r2SCAN gives the (11-22) surface of MgZr5In3 (P63/mcm) a workfunction of 3.98 eV. r²SCAN with HSE06 band edges predicts that F vacancy in La(CO3)F (P-62m) (site 1a at 0 0 0) (remark: The perfect crystal gains by a distortion that a defect or a carrier set off in another calculation, so it is probably unstable at 0 K, and these numbers are for the undistorted form; From another starting structure this defect rearranged the whole cell, so a lower form exists, its energies are upper limits, and its levels may be wrong) has a ZPL position for hole capture by a center of charge 0 of 4.78 eV, a lattice relaxation energy for hole capture by the 0 charge state of 1.29 eV, a mean energy of the phonons coupled to hole capture by a centre of charge 0 of 61 meV, a lower bound on the Huang–Rhys factor S for hole capture in charge state 0 of 21.2, a classical barrier ΔE_b for non-radiative hole capture in the 0 charge state of 2.37 eV and a luminescence band maximum for radiative capture of a hole by the defect with charge 0 of 3.50 eV. r2SCAN predicts that ZnAuCaBa (No. 38) has a C44 of 17.0 GPa, a C55 of 15.8 GPa and a C66 of 11.7 GPa. LDA gives In5Sr (No. 191) (remark: doubtful: it includes the strain energy of another functional's geometry) a ΔH_f of -0.29 eV per atom. r2SCAN predicts that V2SnSrO8 (No. 15) has an average on-site force constant of Sr of 86 N/m, an average on-site force constant of Sn of 414 N/m, an average on-site force constant of V of 815 N/m and an average on-site force constant of O of 255 N/m. r²SCAN+U gives MnCaSr3O6 (No. 167) (300 K) a κ_L of 6.7 W/(m K), a lattice thermal conductivity without isotope scattering of 6.7 W/(m K), a κ_L at 100 nm grain size of 4.7 W/(m K), a lattice thermal diffusivity α_L of 2.7 mm²/s, a heat capacity at constant volume (C_v) of 2.46 MJ/(m³ K) and a mode-heat-capacity-weighted average anharmonic linewidth as a percentage of frequency of 1.5. r²SCAN with HSE06 band edges predicts that Va_N in Li3AlN2 (lithium aluminum nitride) (No. 206) (site at 0 0 0, multiplicity 8, Wyckoff letter a) has a 300 K emission peak width (FWHM) for capture of a CBM electron by the +2 charge state of 0.55 eV. r²SCAN + spin-orbit coupling predicts that electron carriers in Se2O5 (diselenium pentoxide) (No. 14) has a Seebeck coefficient at 600 K and a carrier concentration of 1e+18 cm⁻³ of -743 μV K⁻¹, a Seebeck coefficient at 600 K and a carrier concentration of 1e+19 cm⁻³ of -544 μV K⁻¹, a Seebeck coefficient at 600 K and a carrier concentration of 1e+20 cm⁻³ of -347 μV K⁻¹ and a Seebeck coefficient at 600 K and a carrier concentration of 1e+21 cm⁻³ of -155 μV K⁻¹. r²SCAN shifted to the HSE06 gap predicts that Cs2NaBrF6 (I4/mmm) has a RI (long-wavelength limit) of 1.58, a high-frequency dielectric constant ε_∞ of 2.49, a n at 589 nm of 1.60, an optical birefringence (λ → ∞) of 0.195, a birefringence at 589 nm of 0.210 and an Abbe number of 43. r²SCAN + spin-orbit coupling gives AgYSrTe2Se (No. 63) (remark: The undoped crystal's own electrons and holes change the coefficient by 10 μV/K or more up to 10¹⁸ per cm³ at 900 K, and the second set's often at heavier doping and lower temperature too. Those values hang on the gap, and on giving electrons and holes the same relaxation time. r2SCAN usually makes a gap too narrow. HSE06 gives these bands a gap of 1.37 eV) a ratio of electrical conductivity to relaxation time at 600 K without doping of 0.00011 ×10¹⁸ per Ω m s and a ratio of electrical conductivity to relaxation time at 900 K without doping of 0.0069 ×10¹⁸ per Ω m s. r²SCAN+rVV10 gives the orthorhombic MoO3(100)/trigonal SrMg2N2(0001) interface a W_sep of 1.24 J/m2, a shortest film–substrate distance of 2.00 Å and an interface dipole of 3.55 eV. r²SCAN+rVV10 gives the cubic SrF2(111)/InSe(0001) [P-6m2] interface a W_sep of 0.303 J/m2, a shortest film–substrate distance of 3.47 Å and an interface dipole of 0.0177 eV.